First-principles data

We ran r2SCAN on Ag9InZn2 (space group #123) and found that its Ag 4d partial density of states at the Fermi level per eV per Ag atom is 0.044, its Zn 3d partial density of states at the Fermi level per eV per Zn atom is 0.004, its In 5s partial density of states at the Fermi level per eV per In atom is 0.088 and its In 5p partial density of states at the Fermi level per eV per In atom is 0.60. We ran HSE06 on C2V3 (space group #167) and found that its ΔH_f is -0.64 eV/atom.